First-principles data

r2SCAN predicts that Li13Cd3 (Amm2) has an electrons outside the atoms per formula unit of 0.90.
r2SCAN predicts that ZrMo (P4/nmm) has an electrons outside the atoms per formula unit of 0.02.
r2SCAN gives Ba12MgZn5 (Immm) an electrons outside the atoms per formula unit of 0.73.
r2SCAN gives Y5Al (P4/mmm, tetragonal) an electrons outside the atoms per formula unit of 0.38.